First-principles data

Within r2SCAN meta-GGA, La2TiS5 (space group Pnma) is found to have a conduction-band density-of-states effective mass of 6.7 m_e, an effective density of states in the conduction band at room temperature of 4.4e+20 cm^-3, a splitting between the lowest and second-lowest conduction bands of 0.00 eV, a hole effective mass of 0.61 m_e, a hole density-of-states effective mass of 0.66 m_e and a N_V (300 K) of 1.4e+19 cm^-3.
BaLaSc2O6 (barium lanthanum scandium oxide) (space group Fm-3m, No. 225) was studied in HSE06 hybrid DFT, where its volume per atom equals 14 A^3/atom.
Mo vacancy in BaMo4O8(PO4)2 (space group I-42m) (in the growth that favours it most) was studied in r2SCAN with HSE06 band edges, where its defect formation energy ΔH_D,q (q = 0, E_F = E_V) equals 4.71 eV, its defect formation energy ΔH_D,q (q = -1, E_F = E_V) equals 6.15 eV and its defect formation energy ΔH_D,q (q = -2, E_F = E_V) equals 7.80 eV.
Within revPBE, chalcopyrite ZnSnP2 (remark: the highest of several in any direction) is found to have a LO(Γ) frequency of 335 cm⁻¹.
the Sc-Zr-In compound Sc2ZrIn (space group P4/mmm, No. 123) (-1% biaxial strain parallel to (001)) was studied in HSE06 hybrid DFT, where its minimum optical phonon frequency ω_min at the Γ point (imaginary modes negative) equals 110.5 cm⁻¹.
LiBiHg2S4 (lithium bismuth mercury sulfide) (space group I-42m, No. 121) was studied in r2SCAN+rVV10, where its computed E_g^dir equals 2.10 eV and its computed band gap including spin-orbit coupling equals 1.22 eV.
Within r2SCAN+U, CsNiPO4·6H2O (space group F-43m, No. 216) is found to have a principal EFG component V_zz at the P site of 0.00 ×10²¹ V/m².
Within DFT-LDA, a neutral gold vacancy (site 1 of 3) in Sr-Au-Ag-Sn compound Sr2Au4AgSn3 (space group P-4m2, No. 115) (simulation box of 30 atoms) is found to have an electronic density of states near the Fermi level (within about 0.4 eV) of 0.421 states/eV per atom.
the Sr-Cu-Ga compound SrCu6Ga6 (space group Immm, No. 71) was studied in r2SCAN meta-GGA, where its real dielectric function ε_1(633 nm) equals -11 and its ε″(633 nm) equals 28.
Within HSEsol+SOC, AlHf4N4 (space group I4/m) (at 8 GPa) is found to have a computed bandgap of 0.0 eV.
Within r2SCAN+rVV10, KPmSe2 (space group R-3m) (remark: 4f levels left out) is found to have an E_above_hull of 0.0 meV/atom and a D_calc of 4.73 g/cc.
Within r2SCAN+U, AuCrO4 (gold chromium oxide) (space group P21/m, No. 11) is found to have a magnetic moment per atom of 0.0 μ_B/atom.
Within r2SCAN meta-GGA, the Tb-Mg-Ni compound TbMgNi (space group Cmcm, No. 63) is found to have a rigidity modulus of 28 GPa and a Young's modulus (Y) of 74 GPa.
Within r2SCAN meta-GGA, a-Sn0.5In0.29Mg0.21Ox (remark: a learned potential made the glass) is found to have an ε_s of 14.459.
Within r2SCAN+U, NiV3O8 (nickel vanadium oxide) (space group C2, No. 5) is found to have a single-crystal elastic constant C44 of 19.2 GPa, a single-crystal elastic constant C55 of 19.5 GPa, a single-crystal elastic constant C66 of 3.3 GPa, a single-crystal elastic constant C15 of -4.8 GPa, a single-crystal elastic constant C25 of -1.8 GPa and a single-crystal elastic constant C35 of 2.4 GPa.
Within HSE06 hybrid DFT, C12H28O4P2S4 (space group P-1, No. 2) is found to have a computed E_g^dir of 4.21 eV and a computed band gap including spin-orbit coupling of 4.22 eV.
a β-Nb2N(20-21) slab was studied in DFT (PBEsol), where its surface energy σ equals 2.9 J/m^2.
HfZrGe2O8 (space group I-4m2, No. 119) (+1.6% biaxial strain parallel to (100)) was studied in DFT (PBEsol), where its volume per atom equals 12 A^3/atom.
chalcopyrite MgSiP2 was studied in r2SCAN meta-GGA, where its computed smallest valence-to-conduction band gap at the same k-point equals 1.620 eV. Measurements on it find a band gap of 2.03 eV (chalcopyrite).
Within r2SCAN+rVV10, the Sc-Mn-In-Bi compound ScMnInBi3 (space group P4/nmm, No. 129) is found to have a largest local moment of 4.05 Bohr magnetons, a J_s of 0.00 T, a magnitude of the spin polarization at the Fermi level of 0.00 % and a min(E_non-FM) − E_FM of -126 meV per magnetic atom.
Within HSE06+SOC, Cu2Ga2Te3Se (space group C2, No. 5) is found to have a Seebeck coefficient at zero doping and 600 K with 1/τ(E) ∝ DOS(E) of -956 μV K⁻¹ and a Seebeck coefficient at zero doping and 900 K with 1/τ(E) ∝ DOS(E) of -617 μV K⁻¹.
Within r2SCAN with HSE06 band edges, the NiGa/GaN(0001) contact (remark: this method failed its lab check) is found to have a Schottky barrier height for electrons of 1.33 eV and a Schottky barrier height for holes of 1.82 eV.
Within Boltzmann equation in PET-MAD, on a structure that the potential relaxed and DFT didn't, LaBiZnThO3 (space group P4/nmm, No. 129) (temperature: 300) is found to have a relative coherence contribution to the lattice thermal conductivity at room temperature (BTE, machine-learned potential) of 8.44 %, a relative contribution of four-phonon processes to the scattering of heat-carrying modes at room temperature, from the Boltzmann transport equation with a machine-learned potential of 7.2 %, a phonon mean free path at which the normalized cumulative κ_L reaches 0.5 (BTE with an MLFF, T = 300 K) of 4.6 nm, a phonon thermal conductivity along a at room temperature from the BTE with MLIP force constants of 3.26 W/m-K, a κ_L along b at room temperature (BTE, MLIP) of 3.26 W/m-K and a MLIP-based BTE lattice thermal conductivity along c at room temperature of 0.86 W/m-K.
Within r2SCAN meta-GGA, Y2Mg3In3 (space group Pmmm) is found to have a bare plasma frequency ω_pl of 4.35 eV, an rms Fermi velocity ⟨v_F²⟩^(1/2) of 6.52 ×10⁵ m/s, a figure of merit ρ_0λ of 18.0 ×10⁻¹⁶ Ω m², a ħω_p,min of 4.22 eV, a maximum plasma energy ħω_p of 4.46 eV and a ρ_0λ along the best axis of 17.0 ×10⁻¹⁶ Ω m².